compound	symmetry	theory	remark	result
Ag7Zn3Al2	P-1	r²SCAN	-	volume of the unit cell (12 atoms) 199.8 Å³
Al3PAsSb	Imm2	GGA-PBE	-	unit cell volume 295.6 Å³; number of formula units Z 2; volume per atom 24.64 Å³
Re2AgAl	P4/mmm	r²SCAN	-	cell volume 59.56 Å³; number of atoms in the cell 4
Hf3CuSi3	C2/m	r²SCAN	-	unit cell volume 450.0 Å³; number of formula units Z 4
Sr2HfTiO6	P4/mbm	GGA-PBEsol	-	unit cell volume 251.8 Å³; number of formula units Z 2
K2Ga2Al3F13	C2/m	r2SCAN+rVV10	-	volume of the conventional unit cell 570.0 Å³; number of atoms in the cell 40
Ba2Ti2Te5	P-1	r²SCAN	-	unit cell volume (72 atoms) 2477 Å³; volume per atom 34.40 Å³
wurtzite ZnSe	-	Stillinger-Weber (force field)	-	unit cell volume 91.09 Å³; number of atoms in the cell 4; volume per atom 22.77 Å³
InHfIr2	I4/mmm	PET-OMat-S (machine-learned potential)	-	unit cell volume (Z = 2) 137.2 Å³
Na2Ni3TiO6	C2/m	r²SCAN	-	unit-cell volume 233.5 Å³; number of formula units Z 2
Y6Sb3Te2Se	C2/m	GGA-PBEsol	-	unit cell volume (Z = 2) 660.6 Å³
Ca2ZrFeO6	Fm-3m	GGA-PBEsol	doubtful	unit cell volume (Z = 4) 462.3 Å³
S	Pm-3m	revPBE+D3(BJ)	-	unit cell volume 16.03 Å³; number of atoms in the cell 1
Cu2W4O13	Cc	r²SCAN	-	cell volume 997.1 Å³; number of atoms in the cell 76
NbMoRu	P4/nmm	HSE	-	unit-cell volume (6 atoms) 93.97 Å³
Ba2CdGeO5	Pmm2	GGA-PBE	-	volume of the unit cell (9 atoms) 156.9 Å³
TlCu2Te2	I4/mmm	r2SCAN+rVV10	-	cell volume V (10 atoms) 242.6 Å³
ScTiPt2	Cm	r²SCAN	-	unit cell volume (24 atoms) 413.0 Å³
K2CoPdF6	P-1	r2SCAN+U	-	unit cell volume 147.1 Å³; number of atoms in the cell 10
LiPrO2	P21/c	r²SCAN	-	unit cell volume (16 atoms) 203.5 Å³
La2O2ClI	P4mm	MACE-MPA-0 (machine-learned potential)	-	unit cell volume 137.2 Å³; number of atoms in the cell 6
Ta2WN3	R32	vdW-DF2	-	unit-cell volume (hexagonal axes) 205.1 Å³; number of atoms in the cell 18
beta-Zn2V2O7	C2/m	SevenNet-l3i5 (machine-learned potential)	doubtful: it relaxed to a cell whose proportions differ from the given one's by over 8%	unit cell volume (Z = 2) 278.9 Å³
NaAgLiRhH6	F-43m	r2SCAN+D3(BJ)-ATM	-	unit cell volume 348.7 Å³; number of atoms in the cell 40
MoPtSe2Te2	P-3m1	DFT-LDA	doubtful: it relaxed to a cell whose proportions differ from the given one's by over 8%	volume of the conventional unit cell 128.9 Å³; number of atoms in the cell 6; volume per atom 21.49 Å³
HgN2	C2/m	GGA-PBEsol	-	unit cell volume 153.2 Å³; number of formula units Z 2; volume per atom 25.53 Å³
NbW	Cmmm	r²SCAN	-	volume of the conventional unit cell (Z = 2) 67.00 Å³; volume per atom 16.75 Å³
CdSnSbAs	Cc	r²SCAN	-	cell volume V (Z = 4) 504.6 Å³
K2GaScO4	P2/m	vdW-DF3-opt1	-	volume of the conventional unit cell (8 atoms) 102.3 Å³
LaCu4Pd	F-43m	HISS	-	unit-cell volume 380.1 Å³; number of formula units Z 4
Sn6Ge7Pb3	Pm	SevenNet-l3i5 (machine-learned potential)	-	volume of the conventional unit cell (16 atoms) 505.0 Å³
In2AlSb2As	P3m1	GGA-PBEsol	-	volume of the conventional unit cell 183.7 Å³; number of formula units Z 1